DFT results

α-quartz SiO2, P-Sn pair (PSi–SnSi) by HSE06 → binding energy for neutral defects (positive = bound) 1.78 eV